Simulation summary

Mo2Ni6Rh [C2/m] was studied in DFT-r2SCAN, where its imaginary part of the interband dielectric function at 3 eV equals 23 and its imaginary part of the interband dielectric function at 5 eV equals 6.4.
PdIr3Y2Si4 [P-4m2, no. 115] was studied in DFT-r2SCAN, where its average Y Bader charge equals 1.81 e, its average Ir Bader charge equals -2.23 e, its average Pd Bader charge equals -0.73 e and its average Si Bader charge equals 0.95 e.
Au2PdLa3 [Cmmm, no. 65] was studied in DFT-r2SCAN, where its formation enthalpy equals -0.80 eV/atom.
Within DFT (LDA), Hg3MgSe3Te [P3m1, no. 156] (remark: doubtful: it includes the strain energy of another functional's geometry) is found to have a formation enthalpy of -0.39 eV/atom.
Fe6AlSi [P4/mmm] was studied in DFT-r2SCAN, where its imaginary part of the interband dielectric function at 3 eV equals 14 and its imaginary part of the interband dielectric function at 5 eV equals 6.3.
Within r²SCAN+rVV10, C17H18N2O [P2_1, no. 4] is found to have a volume per atom of 8.7 Å³/atom.
Within r²SCAN+SOC, n-type carriers in C6H12MgO14P2 [P-1, no. 2] is found to have a peak τ-scaled power factor σS²/τ at room temperature of 7.1 ×10¹⁰ W/(m K² s), a peak τ-scaled power factor σS²/τ at 600 K of 10 ×10¹⁰ W/(m K² s) and a peak τ-scaled power factor σS²/τ at 900 K of 11 ×10¹⁰ W/(m K² s).
Ca4Sb2Te [I-42d] was studied in r²SCAN+SOC, where its intrinsic a-axis conductivity normalised by the relaxation time τ at 900 K equals 0.0021 ×10¹⁸ per Ω m s and its σc/τ (undoped, 900 K) equals 0.0019 ×10¹⁸ per Ω m s.
Within r²SCAN+rVV10, InCuTeS [Cc, no. 9] is found to have a shear elastic modulus of 24.2 GPa, a Young's modulus E of 64.4 GPa, a Poisson's coefficient ν of 0.33, a density of 5.61 g/cm³, a B of 62.8 GPa and a universal anisotropy factor AU of 0.95.
Mg2KRb2F7 [I4/mmm, no. 139] was studied in DFT-HSE06, where its calculated Eg equals 8.83 eV.
Within r²SCAN+SOC, chalcopyrite InLiTe2 is found to have an intrinsic Saa(900 K) of -151 μV/K and an undoped c-axis Seebeck coefficient at 900 K of 334 μV/K.
Within optB86b-vdW, GaNiMo [Imma, no. 74] (remark: doubtful: it includes the strain energy of another functional's geometry) is found to have a formation enthalpy of -0.24 eV/atom.
AuRh5Mn6 [Immm, no. 71] was studied in DFT-r2SCAN, where its calculated Eg equals 0.00 eV.
Within DFT-HSE06, BaBOF3 [P2_1/c, no. 14] is found to have a calculated minimum direct band gap of 9.29 eV and a calculated Eg (with SOC) of 9.14 eV.
Within r²SCAN+rVV10 shifted to the HSE06 gap, Rb3Ce2AcTe6 [C2/m] is found to have a RI (λ = 589 nm, ⊥ ab plane) of 2.21, a nb(589 nm) of 2.35 and a refractive index along the a axis at 589 nm of 2.35.
Ni4Y3P4 [Immm, no. 71] was studied in DFT-r2SCAN, where its formation enthalpy equals -1.24 eV/atom.
Within rev-vdW-DF2, PtSnSSe3 [Cm, no. 8] is found to have a direction-averaged hole mass mh (harmonic mean) of 0.271 mₑ.
N-type carriers in PdCaSeO6 [P312, no. 149] was studied in r²SCAN+SOC, where its peak τ-scaled power factor σS²/τ at room temperature equals 16 ×10¹⁰ W/(m K² s), its peak τ-scaled power factor σS²/τ at 600 K equals 26 ×10¹⁰ W/(m K² s) and its peak τ-scaled power factor σS²/τ at 900 K equals 27 ×10¹⁰ W/(m K² s).
InMg2SbN4 [Pmn2_1, no. 31] was studied in r²SCAN+SOC, where its S (undoped, 900 K) equals -737 μV/K.
AuSm3O6 [P-1, no. 2] was studied in DFT-r2SCAN, where its frequency of the highest polar LO mode equals 670 cm^-1.
Pd2Co [Immm, no. 71] was studied in r²SCAN+SOC, where its orbital magnetic moment of cobalt with spins along the b axis equals 0.093 Bohr magnetons and its Co orbital magnetic moment (spin quantization axis along c) equals 0.090 Bohr magnetons.
SnTiTe4 [I-4, no. 82] was studied in DFT-r2SCAN, where its calculated Eg equals 0.21 eV.
Within HSEsol, GaRuSr2 [R3m, no. 160] (under an applied pressure of 3 GPa) is found to have a min. optical phonon freq. at Γ (imag. as negative) of 80.57 cm^-1.
Mg23Ga6 [Fm-3m] was studied in DFT-r2SCAN, where its number of 4s electrons per gallium atom in filled states equals 1.7, its normalized first moment of the occupied Ga 4s projected density of states about EF equals -6.63 eV, its number of 4p electrons per gallium atom in filled states equals 3.9 and its normalized first moment of the occupied Ga 4p projected density of states about EF equals -2.54 eV.